Cs2VMnF6 in Fm-3m was studied in HSE06, where its magnetic moment per atom equals 0.20 μB per atom.
Within r²SCAN+rVV10, Ta5Se8 in C2/m is found to have a magnetic moment per atom of 0.00 μB per atom.
Yb3Ni6Si2 in Im-3m was studied in r2SCAN, where its magnetic moment per atom equals 0.00 μB per atom.
Within r2SCAN, InTe in Fm-3m is found to have a magnetic moment per atom of 0.00 μB per atom.
Rb4Y3USe8 in R-3m was studied in r²SCAN+rVV10, where its magnetic moment per atom equals 0.19 μB per atom.
Within r2SCAN, BaNi2Pd3 in P6/mmm is found to have a magnetic moment per atom of 0.34 μB per atom.
TiTaRe2 in P3m1 was studied in r2SCAN, where its magnetic moment per atom equals 0.00 μB per atom.
YMn2Ga5 in I4/mmm was studied in r2SCAN, where its magnetic moment per atom equals 0.00 μB per atom.
Within r2SCAN, Co5Si in Pmmn is found to have a magnetic moment per atom of 1.37 μB per atom.
V5MoSi2 in P-4m2 was studied in r2SCAN (remark: the magnetic order is undecided), where its magnetic moment per atom equals 0.08 μB per atom.
Within WC, VTi3 in Fm-3m (remark: doubtful) is found to have a magnetic moment per atom of 0.02 μB per atom.
Within r²SCAN+rVV10, MgAlSbSe in R3m is found to have a magnetic moment per atom of 0.00 μB per atom.
Within r2SCAN, CoGaB2O6 in R-3 (ferromagnetically ordered) is found to have a magnetic moment per atom of 0.40 μB per atom.
Within revTPSS, HfIrSi in Pnma is found to have a magnetic moment per atom of 0.00 μB per atom.
Within r2SCAN, V2Fe in I4/mmm is found to have a magnetic moment per atom of 0.00 μB per atom.
Within PBEsol, BaTaCoO6 in P312 (parallel (FM) spin order) is found to have a magnetic moment per atom of 0.22 μB per atom.
Within r²SCAN+U, KSn2MoF8 in P-1 is found to have a magnetic moment per atom of 0.25 μB per atom.
KVNiAs2 in I-4m2 was studied in r2SCAN, where its magnetic moment per atom equals 0.00 μB per atom.
YbPtP in P-6m2 was studied in r2SCAN, where its magnetic moment per atom equals 0.00 μB per atom.
Within HSE06, Y3Co7Ni2 in R-3m is found to have a magnetic moment per atom of 1.00 μB per atom.
Within r²SCAN+rVV10, InC2 in P-3m1 is found to have a magnetic moment per atom of 0.00 μB per atom.
KSr2NpBr8 in P2/m was studied in r²SCAN+U, where its magnetic moment per atom equals 0.33 μB per atom.
Within r2SCAN, NdRe2Fe10 in Immm (remark: 4f moments left out) is found to have a magnetic moment per atom of 1.85 μB per atom.
Within r2SCAN, HfAlB4 in P6/mmm is found to have a magnetic moment per atom of 0.00 μB per atom.